Computed values

Q: What does r2SCAN+rVV10 give for C12H16CoN2O8 (Imm2)?
A: The volumetric mass density is 1.84 g/cm3.

Task: estimate the DFT-r2SCAN result for Y2GaSe (R-3m).
Answer: reflectivity at 450 nm 31 %, reflectivity at 550 nm 41 %, reflectivity at 633 nm 50 % and reflectivity at 650 nm 51 %